Computed values

compound & symmetry & theory & remark & result \\
\hline
SnNi$_{2}$Zr$_{2}$ & P4/mbm, tetragonal & r2SCAN meta-GGA & - & formation energy relative to the convex hull 46 meV/atom; atomisation energy per atom 5.38 eV/atom; total density of states (TDOS) at E$_{F}$ 0.46 per eV per atom; bare Sommerfeld coefficient 5.45 mJ/(mol K²); ρ 8.14 g/cm^3; heat of formation with spin-orbit effects included -0.589 eV/atom \\
FeYGe$_{2}$ & R$\bar{3}$m, rhombohedral & PBEsol+DMFT & not the ground state & electronic specific heat coefficient 13.260 mJ/(mol K²) \\
ZnNiGe & P4/nmm, tetragonal & r2SCAN meta-GGA & - & formation energy relative to the convex hull 48 meV/atom; atomisation energy per atom 3.50 eV/atom; total density of states (TDOS) at E$_{F}$ 0.50 per eV per atom; bare Sommerfeld coefficient 3.54 mJ/(mol K²); ρ 7.75 g/cm^3 \\
ScNi5Sb & P4/mmm & r2SCAN meta-GGA & - & formation energy relative to the convex hull 209 meV/atom; atomisation energy per atom 4.48 eV/atom; total density of states (TDOS) at E$_{F}$ 0.18 per eV per atom; bare Sommerfeld coefficient 3.01 mJ/(mol K²); ρ 7.92 g/cm^3; heat of formation with spin-orbit effects included -0.212 eV/atom \\
Y3HfIr4 & P4/mmm & r2SCAN meta-GGA & - & formation energy relative to the convex hull 3 meV/atom; atomisation energy per atom 6.81 eV/atom; total density of states (TDOS) at E$_{F}$ 0.39 per eV per atom; bare Sommerfeld coefficient 7.36 mJ/(mol K²); ρ 13.05 g/cm^3; heat of formation with spin-orbit effects included -0.889 eV/atom \\
Ca$_{3}$Sr$_{6}$Ba$_{2}$ & R$\bar{3}$m, rhombohedral & r2SCAN meta-GGA & - & atomisation energy per atom 1.90 eV/atom; total density of states (TDOS) at E$_{F}$ 0.77 per eV per atom; bare Sommerfeld coefficient 20.1 mJ/(mol K²); ρ 2.54 g/cm^3 \\
lanthanum orthotellurate (La$_{2}$TeO$_{6}$) & P2$_{1}$2$_{1}$2$_{1}$, orthorhombic & PET-OMat, harmonic, on a structure that the potential relaxed and DFT didn't & - & ω$_{upper}$/ω$_{lower}$ of the lowest phonon gap (MLIP, 1 if none) 1.06; ZPE (MLIP) 59.0 meV/atom; S$_{vib}$ (298 K, MLIP) 204.3 J/(mol K) \\
RuCaN$_{3}$ & Cmcm, orthorhombic & PBEsol+DMFT & - & electronic specific heat coefficient 5.855 mJ/(mol K²) \\
In$_{4}$ZnBa$_{5}$ & P4/mmm, tetragonal & r2SCAN meta-GGA & - & formation energy relative to the convex hull 64 meV/atom; atomisation energy per atom 2.57 eV/atom; total density of states (TDOS) at E$_{F}$ 0.77 per eV per atom; bare Sommerfeld coefficient 18.3 mJ/(mol K²); ρ 5.31 g/cm^3 \\
La2Pd3Zn4Ga & P-4m2 & r2SCAN meta-GGA & - & formation energy relative to the convex hull 51 meV/atom; atomisation energy per atom 3.52 eV/atom; total density of states (TDOS) at E$_{F}$ 0.53 per eV per atom; bare Sommerfeld coefficient 12.6 mJ/(mol K²); ρ 7.93 g/cm^3 \\
Mg$_{4}$Ag$_{3}$F$_{12}$ & Im$\bar{3}$, cubic & r2SCAN meta-GGA & - & formation energy relative to the convex hull 22 meV/atom; atomisation energy per atom 4.23 eV/atom; total density of states (TDOS) at E$_{F}$ 0.80 per eV per atom; bare Sommerfeld coefficient 35.9 mJ/(mol K²); ρ 4.61 g/cm^3 \\
RuMn$_{2}$Ti$_{3}$ & P4/mmm, tetragonal & r2SCAN meta-GGA & - & formation energy relative to the convex hull 0.0 meV/atom; atomisation energy per atom 4.84 eV/atom; total density of states (TDOS) at E$_{F}$ 0.62 per eV per atom; bare Sommerfeld coefficient 8.70 mJ/(mol K²); ρ 6.99 g/cm^3 \\
HgMg$_{26}$Se$_{27}$ & Fm$\bar{3}$m, cubic & r2SCAN, harmonic, at constant volume & - & harmonic heat capacity C$_{V}$ at 298 K (r2SCAN) 1274 J/(mol K) \\
CaSiB & P$\bar{6}$m2, hexagonal & r2SCAN meta-GGA & - & formation energy relative to the convex hull 97 meV/atom; atomisation energy per atom 4.75 eV/atom; total density of states (TDOS) at E$_{F}$ 0.31 per eV per atom; bare Sommerfeld coefficient 2.19 mJ/(mol K²); ρ 2.75 g/cm^3 \\
RuUB$_{4}$ & Cmmm, orthorhombic & r2SCAN meta-GGA & - & formation energy relative to the convex hull 0.0 meV/atom; atomisation energy per atom 6.67 eV/atom; total density of states (TDOS) at E$_{F}$ 0.51 per eV per atom; bare Sommerfeld coefficient 7.20 mJ/(mol K²); ρ 10.37 g/cm^3; heat of formation with spin-orbit effects included -0.597 eV/atom \\
Sn$_{2}$Cu$_{5}$Mn & P4/mmm, tetragonal & r2SCAN meta-GGA & - & formation energy relative to the convex hull 82 meV/atom; atomisation energy per atom 3.60 eV/atom; total density of states (TDOS) at E$_{F}$ 0.27 per eV per atom; bare Sommerfeld coefficient 5.12 mJ/(mol K²); ρ 8.75 g/cm^3; heat of formation with spin-orbit effects included 0.050 eV/atom \\